At the GGA-PBEsol level, fluorite-type barium chloride shows a cell volume of 380.2 Å³ and a number of formula units Z of 4.
At the PET-OMAD-S (machine-learned potential) level, rhombohedral ordered MgS0.5Se0.5 (space group #160) shows a cell volume (hexagonal axes, 12 atoms) of 291.4 Å³ and a volume per atom of 24.28 Å³.
At the GGA-PBEsol level, Li2NbPO6 (space group R3) shows a cell volume (hexagonal axes, Z = 3) of 284.4 Å³ and a volume per atom of 9.481 Å³.
At the HSE level, tetragonal ThOSe (thorium oxyselenide) (space group #129) shows a cell volume (Z = 2) of 113.8 Å³ and a volume per atom of 18.97 Å³.
At the r²SCAN+rVV10 level, triclinic Al1 Se6 Zr2 (space group #2) shows a cell volume of 1812 Å³ and a number of atoms in the cell of 72.
According to r²SCAN, Ni3FeS4 (space group P-3m1) has a cell volume (8 atoms) of 114.2 Å³.
At the GGA-PBEsol level, hexagonal Sb (antimony) (space group #191) shows a cell volume of 27.88 Å³ and a number of atoms in the cell of 1.
According to GGA-PBEsol, GeSe2 (space group Fdd2) has a cell volume (Z = 24) of 2078 Å³.
According to r²SCAN, Mn5Au3Ga (space group Amm2) has a cell volume of 567.4 Å³ and a number of atoms in the cell of 36.
According to r²SCAN+rVV10, monoclinic Sc5 Si1 Te5 (space group #12) has a cell volume of 575.3 Å³, a number of atoms in the cell of 22 and a volume per atom of 26.15 Å³.
At the r²SCAN level, orthorhombic Co5 Ir4 (space group #63) shows a cell volume of 448.9 Å³ and a number of atoms in the cell of 36.
At the r²SCAN level, orthorhombic AgNbO3 (silver niobium oxide) (space group #26) shows a cell volume (Z = 2) of 123.3 Å³.
At the SG4 level, cubic K2 O6 Ru1 Y1 (space group #225) shows a cell volume (40 atoms) of 550.2 Å³.
According to r²SCAN+rVV10, hexagonal Np1 Pd2 Sb1 (space group #193) has a cell volume of 492.0 Å³ and a number of atoms in the cell of 24.
At the optB86b-vdW level, tetragonal Co1 Zr2 (space group #140) shows a cell volume of 215.4 Å³ and a number of atoms in the cell of 12.
At the r²SCAN level, orthorhombic F5 Li2 Pd1 (space group #63) shows a cell volume of 400.0 Å³ and a number of formula units Z of 4.
According to DFT-LDA, tetragonal IrO2 (iridium dioxide) (space group #136) has a cell volume of 62.53 Å³ and a number of atoms in the cell of 6.
According to GGA-PBEsol, monoclinic ordered La2Br2.5Cl0.5 (space group #12) has a cell volume (20 atoms) of 600.2 Å³.
At the r²SCAN level, BaYPd8B2 (space group P6/mmm) shows a cell volume of 199.1 Å³ and a number of atoms in the cell of 12.
According to r²SCAN+rVV10, Si3Ge3N8 (space group Cc) has a cell volume of 633.0 Å³, a number of atoms in the cell of 56 and a volume per atom of 11.30 Å³.
According to GGA-PBEsol, GeSiC (space group P3m1) has a cell volume (6 atoms) of 82.67 Å³ and a volume per atom of 13.78 Å³.
According to r²SCAN+rVV10, spinel Y2CdSe4 (space group #227) has a cell volume (56 atoms) of 1594 Å³ and a volume per atom of 28.46 Å³.
According to GGA-PBEsol, Zn3InScO6 (space group R3m) has a cell volume (hexagonal axes) of 407.2 Å³ and a number of formula units Z of 3.
According to GGA-PBEsol, AgSnGaF6 (space group P312) has a cell volume of 135.9 Å³ and a number of atoms in the cell of 9.